First-principles data

1. HfGa2Al3 (space group No. 115): r2SCAN product of resistivity and electron mean free path along the least favourable axis 25.1 ×10⁻¹⁶ Ω m²
2. KGaZrBr6 (space group P-31c): r2SCAN+rVV10 energy separation ΔE to the next valence band 0.00 eV